SnGaPt6 (P4/mmm) | r2SCAN meta-GGA | computed band gap E_g 0.0 eV
Cs4KAu4Br (P4/mmm) | HSE06 hybrid DFT | computed band gap E_g 0.7 eV
Cu2NiCo (I-4m2) | HSE06 hybrid DFT | computed band gap E_g 0.0 eV
NiCu2Te4 (Imma) | HSE06 hybrid DFT | computed band gap E_g 0.0 eV
PbBa3O5 (P-43m) | HSE06 hybrid DFT | computed band gap E_g 1.9 eV
Mo6Ta2Ti (P-31m) | GGA-PBEsol | computed band gap E_g 0.0 eV
ordered Hf0.5Ti0.5S2 (P-3m1) | r2SCAN0 | computed band gap E_g 2.0 eV
InAuHf (I4/mmm) | HSE12 | computed band gap E_g 0.0 eV
MgZnSi (Pmmn), 2 + 2 superlattice | WC | computed band gap E_g 0.0 eV
brownmillerite Al2Ca2O5 | HSE06 hybrid DFT | computed band gap E_g 5.3 eV
Al4NiMg (Cmcm) | r2SCAN meta-GGA | computed band gap E_g 0.0 eV
In3AlSbAs3 (Amm2) | r2SCAN meta-GGA | computed band gap E_g 0.3 eV
InSe (C2/m) | HSE06+D3 | computed band gap E_g 1.9 eV; vs experiment: InSe (layered): band gap = 1.29 eV (indirect)
TiTaGe2Si2 (F222) | HSE06 hybrid DFT | computed band gap E_g 0.0 eV
Nb2Cs3OCl10 (I4/mmm) | r2SCAN+rVV10 | computed band gap E_g 0.2 eV
InPd8Sb2 (C2/m) | r2SCAN meta-GGA | computed band gap E_g 0.0 eV